Calculated properties

TaW3Se6Te2 (P-6m2, hexagonal), Fe atom occupying a W lattice site (next to 3 Se and 3 Te), substituted fraction x = 1/9
functional: rVV10
substitution energy: 1.37 eV

Mg3BN3 (magnesium boron nitride) (P4/mmm, tetragonal), P atom occupying a B lattice site, substituted fraction x = 1/8
functional: OFR2
remark: doubtful: it includes the strain energy of another functional's geometry
substitution energy: 1.83 eV

Ti2NbAl3 (Cmmm, orthorhombic), Zn atom occupying an Al lattice site (next to 4 Al, 2 Nb and 6 Ti), substituted fraction x = 1/18
functional: DFT (LDA)
remark: doubtful: it includes the strain energy of another functional's geometry
substitution energy: 0.41 eV

InGaPSb (P3m1, trigonal), As atom occupying a Sb lattice site, substituted fraction x = 1/9
functional: r²SCAN+D4
substitution energy: -0.41 eV

ZrGeO4 (zirconium germanate) (C2/c, monoclinic), Bi atom occupying a Ge lattice site, substituted fraction x = 1/4
functional: DFT-HSE06
remark: doubtful: it includes the strain energy of another functional's geometry
substitution energy: 4.30 eV

Mg3MnO4 (Pmmm, orthorhombic), F atom occupying an O lattice site (site 1 of 3), substituted fraction x = 1/16
functional: DFT-r2SCAN
substitution energy: 2.71 eV

tausonite (STO), Ir atom occupying a Ti lattice site, substituted fraction x = 1/8
functional: DFT-PBEsol
substitution energy: 7.64 eV

CsPbBr3 (Cmcm), S substituting for Br (4-fold site), 1 in 18
functional: r²SCAN-L
remark: doubtful: it includes the strain energy of another functional's geometry
substitution energy: 2.45 eV

famatinite-type Cu3AsSe4, Sb atom occupying a Cu lattice site (site 2 of 2), substituted fraction x = 1/12
functional: PET-OMAD-S (machine-learned potential)
substitution energy: 0.92 eV

Ti6CSb (R-3, rhombohedral), Sn atom occupying a Sb lattice site, substituted fraction x = 1/4
functional: DFT-PBEsol
substitution energy: 0.36 eV

Y5Co2Si (Fmmm), Hf substituting for Y (5-fold site), 1 in 20
functional: r²SCAN-L
remark: doubtful: it includes the strain energy of another functional's geometry
substitution energy: 0.30 eV

fluorite-type CoSi2 (Fm-3m), Ir substituting for Co, 1 in 8
functional: DFT (LDA)
remark: doubtful: it includes the strain energy of another functional's geometry
substitution energy: 0.43 eV

Sb4Se3 (C2/m, monoclinic), P atom occupying a Se lattice site (site 3 of 3), substituted fraction x = 1/18
functional: TM
remark: doubtful: it includes the strain energy of another functional's geometry
substitution energy: 0.69 eV

NaScBi2O6 (R3, rhombohedral), Te atom occupying a Bi lattice site (site 1 of 2), substituted fraction x = 1/8
functional: PET-OMat-S (machine-learned potential)
substitution energy: -0.98 eV

Sr5Ga9 (R-3m, rhombohedral), Y atom occupying a Sr lattice site (16-fold site), substituted fraction x = 1/10
functional: vdW-DF-C09
remark: doubtful: it includes the strain energy of another functional's geometry
substitution energy: -0.10 eV

WO3 (P-421m), Zn substituting for W, 1 in 8
functional: SCAN+rVV10
remark: doubtful: it includes the strain energy of another functional's geometry
substitution energy: 10.68 eV

TiN3Cl3 (P-1, triclinic), S atom occupying a Cl lattice site (site 2 of 3), substituted fraction x = 1/12
functional: HSE06+D3(BJ)
substitution energy: 2.57 eV

In6PAs2Sb3 (P3m1, trigonal), Ge atom occupying an As lattice site (site 2 of 2), substituted fraction x = 1/6
functional: mBEEF
remark: doubtful: it includes the strain energy of another functional's geometry
substitution energy: 1.22 eV

molybdenite (molybdenum disulphide) (P6_3/mmc, hexagonal), Pt atom occupying a Mo lattice site, substituted fraction x = 1/8
functional: optB88-vdW
remark: doubtful: it includes the strain energy of another functional's geometry
substitution energy: 4.49 eV

HgZn5S6 (P3m1), Cl substituting for S (site 5 of 6), 1 in 24
functional: DFT-PBEsol
substitution energy: 1.11 eV

Cd3SeTe2 (P-4m2, tetragonal), S atom occupying a Te lattice site (site 2 of 3), substituted fraction x = 1/8
functional: DFT-r2SCAN
substitution energy: -0.41 eV

Hf2AgCu (P4mm, tetragonal), Ni atom occupying an Ag lattice site, substituted fraction x = 1/8
functional: r²SCAN+rVV10
substitution energy: -0.28 eV

MgRh2Pt (P4/mmm, tetragonal), Cd atom occupying a Mg lattice site, substituted fraction x = 1/8
functional: DFT-HSE06
substitution energy: 1.45 eV

L12 MnNi3 (Pm-3m), Ir substituting for Ni, 1 in 24
functional: PET-OMat-S (machine-learned potential)
substitution energy: -0.02 eV

Zr6B2CS3 (P-1, triclinic), Cl atom occupying a S lattice site (site 1 of 2), substituted fraction x = 1/9
functional: PET-OMat-S (machine-learned potential)
substitution energy: 0.77 eV

Ta2Si (ditantalum silicide) (I4/mcm, tetragonal), Bi atom occupying a Si lattice site, substituted fraction x = 1/8
functional: PET-MAD-S 1.6 (machine-learned potential)
substitution energy: 4.86 eV

Nb3Ir (Pm-3n), Si substituting for Ir, 1 in 8
functional: SevenNet-0 (machine-learned potential)
substitution energy: 0.28 eV

Bi2OS2 (Ibam), Mg substituting for Bi, 1 in 12
functional: DFT-PBEsol
substitution energy: -1.12 eV

BaZnP2O7 (barium zinc pyrophosphate) (P-1, triclinic), Lu atom occupying a Ba lattice site, substituted fraction x = 1/4
functional: DFT-HSE06
remark: doubtful: the cell isn't fully relaxed
substitution energy: 2.64 eV

V5B6 (Cmmm, orthorhombic), Fe atom occupying a vanadium lattice site (site 2 of 3), substituted fraction x = 1/20
functional: SevenNet-0 (machine-learned potential)
substitution energy: 0.88 eV

Pt5AgSi (P4/mmm, tetragonal), As atom occupying a Si lattice site, substituted fraction x = 1/4
functional: optB88-vdW
remark: doubtful: it includes the strain energy of another functional's geometry
substitution energy: 1.56 eV

Ag3AsSe4 (P-43m, cubic), Ge atom occupying an As lattice site, substituted fraction x = 1/4
functional: DFT-r2SCAN
substitution energy: -0.83 eV